Task: estimate the HSE06 result for the SrMg$_5$P$_4$(10-10) surface in P-3m1, #164 (terminated by a half-occupied layer of SrMg over Mg$_2$P$_2$, from the bulk band edges).
Answer: conduction band minimum below the vacuum level 1.62 eV

Task: estimate the HSE06 result for V$_3$CS$_3$ in P2$_1$/m, #11.
Answer: calculated electronic band gap 0.17 eV

Task: estimate the r2SCAN result for the (01-12) face of CrB$_2$ (chromium diboride) in R-3m, #166.
Answer: work function φ 4.25 eV
As measured, CrB2 (P6/mmm) has a work function of 3.2 eV (298 K).

Q: What does r2SCAN give for Sc$_2$Rh$_3$In$_2$ in R-3m, #166?
A: The V/N is 18.2 A^3/atom.

Task: estimate the r2SCAN result for CrFe$_2$AlB$_4$ in Pmmm, #47.
Answer: magnetic moment 0.00 μB/atom

Q: What does rMS-RPBEl give for GaSb$_3$S$_3$Te$_3$ in Pm, #6 (remark: doubtful: it includes the strain energy of another functional's geometry)?
A: The ΔH$_f$ is -0.11 eV atom⁻¹.

Q: What does PBEsol+DMFT at 600 K give for MgFeSb$_4$O$_{12}$ in Cmmm, #65 (double counting: following, bands: pbesol, kelvin: 600)?
A: The magnetic-ion contribution to the states at the poorer edge of the DMFT gap (0 if there is no gap or a wide band sets it) is 4 %.

Q: What does LDA give for BaPb3O4 in I4mm?
A: The mean high-frequency relative permittivity is 5.899, the n$_∞$ (orientational average) is 2.429 and the Δn (n$_e$ − n$_o$) is -0.173.